First-principles data

NaPtPO4 in I4/mcm | DFT-r2SCAN | unit cell volume 406.9 Å³ | number of formula units Z 4
orthorhombic ZrTa$_{3}$C$_{4}$ in Pmm2, orthorhombic | PET-OMat-S (machine-learned potential) | unit cell volume (Z = 1) 96.38 Å³
tetragonal Zr$_{8}$Co$_{2}$NiPd in P422, tetragonal | EAM (force field) | cell volume V (12 atoms) 226.8 Å³ | volume per atom 18.90 Å³
tetragonal Mg$_{5}$S$_{3}$Se$_{2}$ in I-4m2, tetragonal | rMS-RPBEl | volume of the conventional unit cell 498.0 Å³ | number of atoms in the cell 20
cubic BiSb in Fm-3m, cubic | DFT-PBEsol | volume of the conventional unit cell 249.6 Å³ | number of atoms in the cell 8 | volume per atom 31.20 Å³
rhombohedral BiNi$_{2}$ScO$_{6}$ in R3, rhombohedral | r2SCAN+U | unit-cell volume (hexagonal axes) 340.8 Å³ | number of formula units Z 3 | volume per atom 11.36 Å³
monoclinic Co$_{10}$Ni$_{2}$BP$_{11}$ in Pm, monoclinic | DFT-PBEsol | conventional cell volume 261.4 Å³ | number of formula units Z 1
tetragonal AuCsBr3 perovskite in I4/mmm | revPBE+D3 | cell volume 694.6 Å³ | number of formula units Z 4